DFT results

r2SCAN+rVV10 run on orthorhombic Na3Ba2EuBiSb2 (Amm2, no. 38), 151Eu Mössbauer spectroscopy finished: isomer shift (IS) at the Eu site relative to EuF3 = -11.6 mm/s, quadrupolar coupling constant at the Eu nucleus = 13.42 mm/s, electric field gradient (EFG) V_zz at europium nuclei = 10.7 ×10²¹ V/m², electric field gradient asymmetry η at the europium nucleus = 0.08
DFT (r2SCAN) run on orthorhombic EuPdTl2 (Cmcm, no. 63), 151Eu Mössbauer spectroscopy finished: isomer shift (IS) at the Eu site relative to EuF3 = -9.4 mm/s, quadrupolar coupling constant at the Eu nucleus = 11.00 mm/s, electric field gradient (EFG) V_zz at europium nuclei = 8.76 ×10²¹ V/m², electric field gradient asymmetry η at the europium nucleus = 0.57